Task: estimate the r2SCAN+U and HSE06 result for triclinic lanthanum magnesium molybdenum oxide (La<sub>4</sub>MgMo<sub>2</sub>O<sub>12</sub>) in No. 2.
Answer: highest polar LO phonon frequency 737 cm⁻¹

Task: estimate the r2SCAN and r2SCAN+rVV10 result for orthorhombic rubidium terbium zinc telluride (RbTbZnTe<sub>3</sub>) in No. 63.
Answer: highest polar LO phonon frequency 196 cm⁻¹

Q: What does r2SCAN give for cubic Ge<sub>3</sub>Sb<sub>4</sub>O<sub>12</sub> in No. 220?
A: The highest polar LO phonon frequency is 856 cm⁻¹.

Q: What does r2SCAN+U and HSE06 give for Y2AlVO6 in P21/c?
A: The highest polar LO phonon frequency is 747 cm⁻¹.

Q: What does r2SCAN give for Na3B3O4(OH)4 in Cc?
A: The highest polar LO phonon frequency is 3456 cm⁻¹.

Q: What does r2SCAN+U and HSE06 give for triclinic K<sub>2</sub>Co(SeO<sub>4</sub>)<sub>2</sub>·2H<sub>2</sub>O in No. 2?
A: The highest polar LO phonon frequency is 3589 cm⁻¹.

Task: estimate the r2SCAN and r2SCAN+rVV10 result for rock-salt PbTe in Fm-3m.
Answer: highest polar LO phonon frequency 119 cm⁻¹
When it is measured, the zone-centre LO phonon is 114 cm⁻¹ (temperature-independent, neutron scattering and tunneling).

Q: What does r2SCAN give for tetragonal tantalum iridium indium antimonide (Ta<sub>2</sub>Ir<sub>2</sub>InSb) in No. 122?
A: The highest polar LO phonon frequency is 228 cm⁻¹.

Q: What does r2SCAN and r2SCAN+rVV10 give for monoclinic KF·4H<sub>2</sub>O in No. 14?
A: The highest polar LO phonon frequency is 3683 cm⁻¹.

Q: What does r2SCAN and r2SCAN+rVV10 give for orthorhombic Bi<sub>2</sub>Se<sub>2</sub>S in No. 62?
A: The highest polar LO phonon frequency is 268 cm⁻¹.

Q: What does r2SCAN give for trigonal Ca<sub>2</sub>(CN<sub>2</sub>)F<sub>2</sub> in No. 164?
A: The highest polar LO phonon frequency is 2217 cm⁻¹.

Q: What does r2SCAN+rVV10 and HSE06 give for orthorhombic CrSBr in No. 59?
A: The highest polar LO phonon frequency is 389 cm⁻¹.

Task: estimate the r2SCAN result for orthorhombic lanthanum yttrium oxide (LaYO<sub>3</sub>) in No. 73.
Answer: highest polar LO phonon frequency 589 cm⁻¹

Task: estimate the r2SCAN and r2SCAN+rVV10 result for α-K<sub>2</sub>Te<sub>2</sub>.
Answer: highest polar LO phonon frequency 150 cm⁻¹

Q: What does r2SCAN give for BaZnOS in Cmcm?
A: The highest polar LO phonon frequency is 634 cm⁻¹.

Q: What does r2SCAN+U and HSE06 give for MnSc2O4 in Fd-3m?
A: The highest polar LO phonon frequency is 684 cm⁻¹.

Q: What does r2SCAN+U and HSE06 give for Ba3Fe2O6 in I4/mmm?
A: The highest polar LO phonon frequency is 638 cm⁻¹.

Q: What does r2SCAN give for pyrochlore Nd<sub>2</sub>Zr<sub>2</sub>O<sub>7</sub>?
A: The highest polar LO phonon frequency is 667 cm⁻¹.

Q: What does r2SCAN+U and HSE06 give for sarcopside Fe<sub>3</sub>(PO<sub>4</sub>)<sub>2</sub>?
A: The highest polar LO phonon frequency is 1148 cm⁻¹.

Q: What does r2SCAN+U and HSE06 give for suzukiite (BaVSi<sub>2</sub>O<sub>7</sub>)?
A: The highest polar LO phonon frequency is 1283 cm⁻¹.

Task: estimate the r2SCAN result for orthorhombic In<sub>2</sub>SiO<sub>5</sub> in No. 58.
Answer: highest polar LO phonon frequency 970 cm⁻¹

Q: What does r2SCAN give for orthorhombic lanthanum yttrium sulfide (LaYS<sub>3</sub>) in No. 62?
A: The highest polar LO phonon frequency is 333 cm⁻¹.

Q: What does r2SCAN give for tetragonal ordered ZnTe<sub>0.2</sub>Se<sub>0.8</sub> in No. 119?
A: The highest polar LO phonon frequency is 239 cm⁻¹.

Q: What does r2SCAN and r2SCAN+rVV10 give for AgIn4AlSe8 in P-42m?
A: The highest polar LO phonon frequency is 370 cm⁻¹.